DFT results

| crystal | space group | system | theory | result | expt. |
|---|---|---|---|---|---|
| stannite silver zinc tin sulfide (101) | - | terminated by Ag over S, from the bulk band edges | hybrid DFT (HSE06) | surface electron affinity 5.17 eV | - |
| β-Al2TiO5 | Cmcm | +0.75% biaxial strain in the (100) plane | r²SCAN+D3(BJ)-ATM | mean electronic relative permittivity 3.854; long-wavelength refractive index (mean over directions) 1.963 | unstrained Al2TiO5 (Cmcm): refractive index 2.06 (at 589 nm, greatest principal value) |
| Ti₄Pd₂Zn | R-3m, rhombohedral | - | DFT (r2SCAN) | states at the Fermi level 0.59 per eV per atom | - |
| Li₂PaTiSe₄ | P2/m, monoclinic | - | hybrid DFT (HSE06) | calculated band gap 0.41 eV | - |
| NiGe3P4 | I-42m | - | r²SCAN with spin-orbit coupling | inversion energy by r2SCAN (negative if inverted) 0.19 eV | - |
| Ba₂Zn₃In₅ (130) | Ibam, orthorhombic | - | DFT (r2SCAN) | work function 3.46 eV | - |
| Cr3Rh2Ir3 | Immm | - | r²SCAN + SOC | magnetic anisotropy constant 6.68 MJ/m³; magnetic anisotropy field 73 T; magnetic hardness parameter 12.58; bound on the energy product 11 kJ/m³; spin magnetisation 0.23 T | - |
| GaAlPSb | Pm, monoclinic | Ge-for-Sb substitution (site 2 of 2), 1 out of 8 | DFT (r2SCAN) | calculated widest gap near the Fermi level 0.440 eV; calculated gap between filled and empty levels 0.000 eV | - |
| Pr₃CBr₅ | P-1, triclinic | - | r²SCAN+rVV10 | mean Bader basin volume (Pr) 21.5 Å³; mean Bader basin volume (C) 15.6 Å³; mean Bader basin volume (Br) 38.9 Å³ | - |
| Pd(SO4)2 | C2/m | at 600 K | r²SCAN+rVV10 | frequency below which heat is carried (90%) 340 cm-1 | - |
| SrLaAuS₃ | P2₁/m, monoclinic | - | r²SCAN + SOC | valence spin splitting 0.00 meV; valence spin splitting coefficient α 0.00 eV Å; conduction spin splitting 0.00 meV; conduction spin splitting coefficient α 0.00 eV Å | - |
| CaSnO₂S (100) | P4mm, tetragonal | terminated by SnOS over CaO, from the bulk band edges | DFT (r2SCAN) | surface ionization energy 6.87 eV | - |